Calculated properties

Calculations on orthorhombic YCuSn [#62] with r²SCAN yield a real part ε1 of the complex permittivity for 633 nm light of 1.3 and an imaginary relative permittivity (2nk) at 633 nm of 19.

With r²SCAN, we obtain for monoclinic MgIrP [#14] a real part ε1 of the complex permittivity for 633 nm light of 8.6 and an imaginary relative permittivity (2nk) at 633 nm of 17.